Calculated properties

r2SCAN meta-GGA run on Ca2RhPd3Ga4 (space group P-4m2) finished: L* (CIELAB colour) = 86, CIE 1976 a* coordinate = -3, CIELAB b* = 8, C* = 8
r2SCAN meta-GGA run on UTcNi2 (space group P4/mmm) finished: L* (CIELAB colour) = 80, CIE 1976 a* coordinate = 2, CIELAB b* = -5, C* = 6
r2SCAN meta-GGA run on Nb8Ge (space group Fmmm, #69) finished: L* (CIELAB colour) = 81, CIE 1976 a* coordinate = 2, CIELAB b* = 5, C* = 6
r2SCAN meta-GGA run on Tb5Au2Sb (space group I4/mcm, #140) finished: L* (CIELAB colour) = 74, CIE 1976 a* coordinate = 0.00, CIELAB b* = 9, C* = 9
r2SCAN meta-GGA run on NiCuZnAl (space group F-43m) finished: L* (CIELAB colour) = 66, CIE 1976 a* coordinate = 25, CIELAB b* = -13, C* = 28
r2SCAN meta-GGA run on SrNiCuSi2 (space group I-4m2) finished: L* (CIELAB colour) = 66, CIE 1976 a* coordinate = 7, CIELAB b* = -5, C* = 8
r2SCAN meta-GGA run on SrPd2Ag4 (space group I4/mmm, #139) finished: L* (CIELAB colour) = 80, CIE 1976 a* coordinate = 2, CIELAB b* = 8, C* = 8
r2SCAN+rVV10 run on La5S7 (space group C2/m) finished: L* (CIELAB colour) = 50, CIE 1976 a* coordinate = -2, CIELAB b* = -5, C* = 5
r2SCAN meta-GGA run on MgIn8Ga6 (space group R-3, #148) finished: L* (CIELAB colour) = 92, CIE 1976 a* coordinate = -1, CIELAB b* = 0.00, C* = 1
r2SCAN meta-GGA run on Ni3Cu (space group R-3m, #166) finished: L* (CIELAB colour) = 86, CIE 1976 a* coordinate = 0.00, CIELAB b* = 2, C* = 2
r2SCAN meta-GGA run on Ca2Pd6Ge (space group P-3m1) finished: L* (CIELAB colour) = 78, CIE 1976 a* coordinate = 1, CIELAB b* = 3, C* = 3
r2SCAN meta-GGA run on CaLa2Rh9 (space group R-3m, #166) finished: L* (CIELAB colour) = 83, CIE 1976 a* coordinate = 1, CIELAB b* = 4, C* = 4